| crystal | symmetry | case | functional | remark | result |
|---|---|---|---|---|---|
| CsCeTa2O7 | P4/mmm, #123 | - | r²SCAN+U | - | cesium electric field gradient (V_zz) 2.13 ×10²¹ V/m²; EFG asymmetry parameter η at the Cs site 0.00; Cs quadrupolar coupling constant C_Q (absolute value) 0.177 MHz; highest nuclear quadrupole resonance frequency of cesium 0.038 MHz; tantalum electric field gradient (V_zz) -15.9 ×10²¹ V/m²; EFG asymmetry parameter η at the Ta site 0.00 |
| Y3Rh9Sn3Si2 | P-62m, #189 | - | DFT-r2SCAN | - | formation enthalpy -0.9 eV/atom |
| ordered Ga0.6Al0.4P | Imm2, #44 | - | DFT-r2SCAN | - | formation enthalpy -0.6 eV/atom |
| Ag2CdSiTe3S | Cm | - | strained cells' stresses (r²SCAN+rVV10) | - | AMSET input longitudinal modulus 66 GPa |
| Zr7Bi | Fm-3m, #225 | - | DFT-r2SCAN | - | number of interstitial electrons per formula unit 0.03 |
| Rb2LiAlF6 | P-3m1, #164 | under biaxial strain of -3% in the (11-20) plane | DFT-HSE06 | - | calculated direct gap E_g,dir 9.410 eV; E(ε) − E(0) 6.100 meV atom⁻¹; half-trace of the in-plane stress tensor (compression negative) -2.277 GPa |
| WZ aluminium arsenide | - | - | r²SCAN+rVV10 | - | net spin moment 0.0 μB/atom |
| NdAl3Br12 | P3_121, #152 | - | r²SCAN+rVV10 | 4f levels left out | energy above hull (E_hull) 11 meV atom⁻¹; crystal density 3.52 g cm⁻³ |
| NiIrO4(1 0 0) surface | Cmmm, #65 | O termination above NiIrO2 | DFT-r2SCAN | - | surface formation energy 1.5 J/m^2 |
| Y (0001) deposited on anti-rutile-structured Ti2N (110) | - | - | r²SCAN+rVV10 | - | separation work 2.64 J/m^2; effective work of adhesion min(W_sep, 2γ_metal) 2.42 J/m^2; Young's contact angle 0 deg; equilibrium interfacial distance d_0 1.99 Å |
| TiV2O6 | C2/m, #12 | - | r²SCAN+U | - | mean Bader effective charge Q_B of Ti 2.44 e; mean Bader effective charge Q_B of V 2.16 e; mean Bader effective charge Q_B of O -1.13 e |
| ordered K2Na0.5Li0.5BP2 | Cm, #8 | external pressure of 1 GPa | DFT-PBEsol | - | volume per atom 24 Å3/atom |